DFT results

| formula | symmetry | theory | result |
|---|---|---|---|
| TaNbZn | Cmme, No. 67 | r2SCAN meta-GGA | resistivity times mean free path along worst axis 20.5 ×10⁻¹⁶ Ω m² |
| AgNi(O2)2 | P-1 | r2SCAN+U | resistivity times mean free path along worst axis 311 ×10⁻¹⁶ Ω m² |
| ordered MnCoNiIn0.5Al0.5 | P-4m2, No. 115 | r2SCAN meta-GGA | resistivity times mean free path along worst axis 14.4 ×10⁻¹⁶ Ω m²; spin polarisation of current 94 % |
| SrCaRhP | Amm2, No. 38 | r2SCAN meta-GGA | resistivity times mean free path along worst axis 158 ×10⁻¹⁶ Ω m² |